Computed values

At the r2SCAN+rVV10 level, the neutral He(i) defect in CoGa6Ni2 in P-3m1, no. 164 (pure-element reservoirs, 36-atom supercell) (remark: doubtful: the cell's symmetry or starting geometry may have kept it from a lower structure) shows a formation energy of 3.38 eV.

According to DFT-r2SCAN, a neutral Ga-on-Zr antisite in LiZrPtGa in F-43m (32-atom cell, from the pure elements) has a formation energy of 2.06 eV.

According to MACE-MPA-0 (machine-learned potential), the neutral Bi(Ca) defect (site 2 of 2) in AuBi5Ca8 in I-4, no. 82 (pure-element reservoirs, 28-atom supercell) has a formation energy of 1.72 eV.

According to DFT-r2SCAN, the neutral V(Sn) defect in δ-AuSn (Sn-rich growth conditions) has a formation energy of 0.95 eV.